First-principles data

Bi2TeSe2 in Immm was studied in r²SCAN+rVV10 shifted to the HSE06 gap, where its calculated absorption onset energy minus bandgap equals 0.16 eV, its direct absorption edge (α = 10 μm⁻¹) equals 1.28 eV, its direct optical absorption coefficient α at λ = 589 nm equals 74 per μm and its ideal PCE at 0.5 μm absorber thickness (direct transitions only) equals 20.6 %. CrIn₃Tl₃Br₈ in C2/m, No. 12 was studied in r²SCAN+U+rVV10 shifted to the HSE06 gap, where its calculated absorption onset energy minus bandgap equals 0.23 eV, its direct absorption edge (α = 10 μm⁻¹) equals 3.56 eV, its direct optical absorption coefficient α at λ = 589 nm equals 0.00 per μm and its ideal PCE at 0.5 μm absorber thickness (direct transitions only) equals 7.9 %. Within r²SCAN+rVV10 shifted to the HSE06 gap, AgZnGaTe3 in Cm is found to have a calculated absorption onset energy minus bandgap of 0.22 eV, a direct absorption edge (α = 10 μm⁻¹) of 2.43 eV, a direct optical absorption coefficient α at λ = 589 nm of 6.5 per μm and an ideal PCE at 0.5 μm absorber thickness (direct transitions only) of 26.7 %. Ag5MgSbO6 in P-31c was studied in r²SCAN shifted to the HSE06 gap, where its calculated absorption onset energy minus bandgap equals 1.06 eV, its direct absorption edge (α = 10 μm⁻¹) equals 2.47 eV, its direct optical absorption coefficient α at λ = 589 nm equals 0.65 per μm and its ideal PCE at 0.5 μm absorber thickness (direct transitions only) equals 9.8 %. Within r²SCAN+rVV10 shifted to the HSE06 gap, Zr2Se3S3 in Pm is found to have a calculated absorption onset energy minus bandgap of 0.50 eV, a direct absorption edge (α = 10 μm⁻¹) of 2.25 eV, a direct optical absorption coefficient α at λ = 589 nm of 8.3 per μm and an ideal PCE at 0.5 μm absorber thickness (direct transitions only) of 18.8 %. Within r²SCAN+rVV10 shifted to the HSE06 gap, TlBiSe2 in R-3m is found to have a calculated absorption onset energy minus bandgap of 0.49 eV, a direct absorption edge (α = 10 μm⁻¹) of 1.74 eV, a direct optical absorption coefficient α at λ = 589 nm of 22 per μm and an ideal PCE at 0.5 μm absorber thickness (direct transitions only) of 11.4 %. Mn₂MgS₄ in Imma, No. 74 was studied in r²SCAN shifted to the HSE06 gap, where its calculated absorption onset energy minus bandgap equals 0.42 eV, its direct absorption edge (α = 10 μm⁻¹) equals 1.58 eV, its direct optical absorption coefficient α at λ = 589 nm equals 8.1 per μm and its ideal PCE at 0.5 μm absorber thickness (direct transitions only) equals 16.8 %. Within r²SCAN+U shifted to the HSE06 gap, SrLaTi2O6 in Pc is found to have a calculated absorption onset energy minus bandgap of 0.43 eV, a direct absorption edge (α = 10 μm⁻¹) of 1.39 eV and an ideal PCE at 0.5 μm absorber thickness (direct transitions only) of 17.3 %.